DFT results

crystal & space group & functional & remark & result & measured \\
\hline
SrBaSb & P4/nmm & r²SCAN+rVV10 & - & energy above hull 51 meV/atom; cohesive energy 3.39 eV/atom; states at Fermi level 0.10 per eV per atom; unenhanced Sommerfeld coefficient 0.72 mJ/(mol K²); density 4.79 g/cm³; formation energy with spin-orbit coupling -1.070 eV/atom & - \\
NbCo3Ge2 & P4/mmm & PBEsol+DMFT & - & electronic heat capacity coefficient γ 21.702 mJ/(mol K²) & - \\
Pt₃MnMg₂ & Cmmm & r²SCAN & - & energy above hull 18 meV/atom; cohesive energy 4.79 eV/atom; states at Fermi level 0.22 per eV per atom; unenhanced Sommerfeld coefficient 3.12 mJ/(mol K²); density 12.5 g/cm³; formation energy with spin-orbit coupling -0.809 eV/atom & - \\
WLa₃O₆Cl₃ & P6₃/m & r²SCAN & - & vibrational entropy (50 K) 26 J/(mol K); vibrational entropy (100 K) 95 J/(mol K); vibrational entropy (200 K) 224 J/(mol K); vibrational entropy (298 K) 322 J/(mol K); vibrational entropy (600 K) 526 J/(mol K); vibrational entropy (1000 K) 686 J/(mol K) & - \\
Eu4As2O & I4/mmm & r²SCAN+rVV10 & - & vibrational entropy (50 K) 56.7 J/(mol K); vibrational entropy (100 K) 135.1 J/(mol K); vibrational entropy (200 K) 238.0 J/(mol K); vibrational entropy (298 K) 303.1 J/(mol K); vibrational entropy (600 K) 422.8 J/(mol K); vibrational entropy (1000 K) 511.0 J/(mol K) & - \\
vanadium dioxide (VO₂) & Pnma & r²SCAN+U & - & isochoric heat capacity (50 K) 6.6 J/(mol K); isochoric heat capacity (100 K) 19.8 J/(mol K); isochoric heat capacity (200 K) 41.1 J/(mol K); isochoric heat capacity (298 K) 53.4 J/(mol K); isochoric heat capacity (600 K) 67.8 J/(mol K); isochoric heat capacity (1000 K) 72.0 J/(mol K) & VO2 (P21/c): heat capacity = 14.2 cal/(mol K) (298 K) \\
Ni₂YLa₂ & Cmmm & PBEsol+DMFT & - & electronic heat capacity coefficient γ 11.475 mJ/(mol K²) & - \\
phoenicochroite (basic lead chromate) (Pb2CrO5) & - & r²SCAN & - & isochoric heat capacity (50 K) 60.0 J/(mol K); isochoric heat capacity (100 K) 96.0 J/(mol K); isochoric heat capacity (200 K) 136.0 J/(mol K); isochoric heat capacity (298 K) 157.6 J/(mol K); isochoric heat capacity (600 K) 184.8 J/(mol K); isochoric heat capacity (1000 K) 193.6 J/(mol K) & - \\
Al₂Cu₂Ca & I4/mmm & r²SCAN & - & energy above hull 45 meV/atom; cohesive energy 3.70 eV/atom; states at Fermi level 0.48 per eV per atom; unenhanced Sommerfeld coefficient 5.60 mJ/(mol K²); density 4.15 g/cm³ & - \\
Sr5Ga2Bi & I4/mcm & r²SCAN & - & energy above hull 0.0 meV/atom; cohesive energy 2.74 eV/atom; states at Fermi level 0.37 per eV per atom; unenhanced Sommerfeld coefficient 7.04 mJ/(mol K²); density 4.55 g/cm³; formation energy with spin-orbit coupling -0.615 eV/atom & - \\
Re2SbO6 & C2/c & r²SCAN & - & energy above hull 0.0 meV/atom; cohesive energy 5.47 eV/atom; states at Fermi level 0.24 per eV per atom; unenhanced Sommerfeld coefficient 5.22 mJ/(mol K²); density 9.01 g/cm³; formation energy with spin-orbit coupling -1.603 eV/atom & - \\
Cr3Si-type NiV₃ & - & a learned potential, harmonic, at constant volume, without any electrons' part, on a structure that the potential relaxed and DFT didn't & - & harmonic heat capacity at 298 K by a learned potential 91.2 J/(mol K) & - \\
Ga₂Ag₆Ba & P4/mmm & r²SCAN & - & energy above hull 36 meV/atom; cohesive energy 2.93 eV/atom; states at Fermi level 0.38 per eV per atom; unenhanced Sommerfeld coefficient 8.10 mJ/(mol K²); density 8.20 g/cm³ & - \\
AlMn₃C & Pm-3m & PBEsol, quasi-harmonic to first order, at constant pressure, with the electrons' part, if any & - & heat capacity at constant pressure at 300 K by PBEsol 103.5 J/(mol K) & heat capacity = 124.4 J/(mol K) (305.15 K) \\
melt-quenched amorphous cobalt-hafnium-tantalum (79 at.% Co, 16 at.% Hf and 5 at.% Ta) & - & r²SCAN & a learned potential made the glass & vibrational entropy at 300 K 3.99 k_B per atom; zero-point energy 32.1 meV/atom & - \\
HfTe3 & Cmcm & r²SCAN+rVV10 & - & energy above hull 19 meV/atom; cohesive energy 4.27 eV/atom; states at Fermi level 0.26 per eV per atom; unenhanced Sommerfeld coefficient 2.48 mJ/(mol K²); density 7.88 g/cm³; formation energy with spin-orbit coupling -0.719 eV/atom & - \\
Na₂BSO₄F₃ & P-1 & r²SCAN & - & isochoric heat capacity (50 K) 43 J/(mol K); isochoric heat capacity (100 K) 94 J/(mol K); isochoric heat capacity (200 K) 151 J/(mol K); isochoric heat capacity (298 K) 185 J/(mol K); isochoric heat capacity (600 K) 238 J/(mol K); isochoric heat capacity (1000 K) 260 J/(mol K) & - \\
ordered In₂P₀.₅As₀.₅Bi & P-42m & r²SCAN & - & lowest optical phonon at the zone centre (negative if imaginary) 32.91 cm⁻¹; mean linear thermal expansion coefficient at 300 K 4.747 10⁻⁶/K; mean Grüneisen parameter at 300 K 0.542; heat capacity at constant pressure at 300 K 95.92 J/(mol K); entropy at 298.15 K 173.08 J/(mol K) & - \\
PtRu₂Y₃ & P4/mmm & PBEsol+DMFT & - & electronic heat capacity coefficient γ 5.928 mJ/(mol K²) & - \\
RuAlO₃ & Pm-3m & PBEsol+DMFT & - & electronic heat capacity coefficient γ 15.665 mJ/(mol K²) & - \\
SnPdSe₂ & R-3m & PBEsol+DMFT & - & electronic heat capacity coefficient γ 6.512 mJ/(mol K²) & - \\
Cu₄BaSi₂ & I4/mcm & r²SCAN & - & energy above hull 77 meV/atom; cohesive energy 4.03 eV/atom; states at Fermi level 0.38 per eV per atom; unenhanced Sommerfeld coefficient 6.23 mJ/(mol K²); density 6.57 g/cm³ & - \\
NiSc₂Si₂ & P4/mbm & r²SCAN & - & energy above hull 82 meV/atom; cohesive energy 5.22 eV/atom; states at Fermi level 0.41 per eV per atom; unenhanced Sommerfeld coefficient 4.90 mJ/(mol K²); density 4.28 g/cm³ & - \\
ZnTi₃N & Cmcm & r²SCAN & - & isochoric heat capacity (50 K) 13.5 J/(mol K); isochoric heat capacity (100 K) 48.0 J/(mol K); isochoric heat capacity (200 K) 88.0 J/(mol K); isochoric heat capacity (298 K) 104.0 J/(mol K); isochoric heat capacity (600 K) 118.5 J/(mol K); isochoric heat capacity (1000 K) 122.5 J/(mol K) & - \\